DFT results

According to VASP (PBE+U), Li–O in 400 nm of Ga21In15N36, doped to 1e17 cm⁻³ has an open-circuit photovoltage of 1.34 V.